Calculated properties

When Bi4PtPd3 (space group Cm, no. 8) is calculated with r2SCAN, the Fermi-level DOS including spin-orbit effects is 0.47 per eV per atom.
We ran r2SCAN on NiTaTi (space group Fmmm, no. 69) and found that its magnetic moment is 0.05 μ_B/atom.
We ran r2SCAN on Ga2InPd9 (space group P4/mmm, no. 123) and found that its main component V_zz of the EFG tensor at In is 0.89 ×10²¹ V/m², its In quadrupolar asymmetry parameter η_Q is 0.00, its In quadrupolar coupling constant C_Q (absolute value) is 16.7 MHz, its highest In NQR frequency is 2.78 MHz, its main component V_zz of the EFG tensor at Ga is -0.25 ×10²¹ V/m² and its Ga quadrupolar asymmetry parameter η_Q is 0.00.
When conduction-band electrons in NbO2 (space group P2/c, no. 13) is calculated with r²SCAN+SOC (remark: The undoped crystal's own electrons and holes change the coefficient by 10 μV/K or more up to 10²¹ per cm³ at 300 K, up to 10²¹ at 600 K and up to 10²¹ at 900 K, and the second set's often at heavier doping and lower temperature too. Those values, of which some even have their sign reversed, hang on the overlap, and on giving electrons and holes the same relaxation time. r2SCAN can close a real gap), the peak relaxation-time-normalized power factor at 300 K is 1.0 ×10¹⁰ W/(m K² s), the peak relaxation-time-normalized power factor at 600 K is 2.2 ×10¹⁰ W/(m K² s) and the peak relaxation-time-normalized power factor at 900 K is 3.0 ×10¹⁰ W/(m K² s).
We ran MS0 on PdTeSe (space group Pmn2_1, no. 31) and found that its ΔH_f is -0.30 eV atom⁻¹.
We ran r²SCAN+rVV10 on HfU2K2S6 (space group C2/m, no. 12) and found that its S 3p orbital occupancy per atom is 4.7 and its occupied S 3p band centre relative to E_F is -3.94 eV.
We ran r2SCAN on Zr2Se (space group Pnnm, no. 58) (at 600 K) and found that its v_median of heat carriers along the axis of smallest κ is 1.5 km s⁻¹ and its median relaxation time of heat-carrying phonons along the lowest-κ direction is 5.6 ps.
We ran r2SCAN on V4SiTe4S4 (space group F-43m, no. 216) (remark: without LO-TO splitting) and found that its highest Γ-point phonon frequency is 412 cm-1.
When a film of NbAu2 on GaAs (100) is calculated with r²SCAN with HSE06 band edges (remark: this method failed its lab check), the φ_Bn is 0.71 eV and the φ_Bp is 0.52 eV.
We ran r2SCAN on PdCu3Al8 (space group Pm-3m) and found that its compression modulus is 111 GPa.
When AgYTe2 (space group P2/m, no. 10) is calculated with MACE-MPA-0 (machine-learned potential), the min. optical phonon freq. at Γ (imag. as negative) is 35.24 cm-1.
When KIrCl2F4 (space group P42/mcm) is calculated with HSE06, the calculated minimum direct band gap is 1.62 eV.